Computed values

When Mg2CdTeSe2 (Cmc21) is calculated with evGW0, the computed band gap is 3.60 eV. We ran r²SCAN+DMFT at 600 K on Ag3Ni4ScO12 (Im-3) and found that its magnetic-ion share of the DMFT DOS at the gap edge where that share is smaller (0 if gapless or if a wide band sets the gap) is 0.00 %.